DFT results

rhombohedral UBaO4 (R-3m); r2SCAN; net moment m per formula unit: 0.00 μ_B
K2CoMnO4 (I-4); r²SCAN+U; net moment m per formula unit: 0.00 μ_B
tetragonal Pt2MnSc (P4/mmm); r2SCAN; net moment m per formula unit: 0.00 μ_B
orthorhombic perovskite FeSmO3; PBE+U (remark: in its own antiferromagnetic order; 4f moments left out); net moment m per formula unit: 0.00 μ_B
orthorhombic CoTaSi (Pnma); r²SCAN+rVV10; net moment m per formula unit: 0.00 μ_B
orthorhombic Ni3Sr2NaN3 (Pmmm); r²SCAN+rVV10; net moment m per formula unit: 0.00 μ_B
3R-FeCuO2; r²SCAN+D4 (remark: in its own antiferromagnetic order); net moment m per formula unit: 0.00 μ_B
triclinic RuSiO6 (P-1); r²SCAN+rVV10 (remark: the magnetic order is undecided); net moment m per formula unit: 0.50 μ_B
orthorhombic IrMn2O4 (Cmmm); LDA (remark: another spin order may be lower); net moment m per formula unit: 8.77 μ_B
NdIr2Ge2 (P4/nmm); r2SCAN (remark: doubtful: the cell isn't fully relaxed; other calculations of this phase find no net moment); net moment m per formula unit: 3.33 μ_B
YPtGa3 (Pnma); r2SCAN; net moment m per formula unit: 0.00 μ_B
tetragonal AlCo2Nb2 (P4/mbm); r2SCAN; net moment m per formula unit: 0.00 μ_B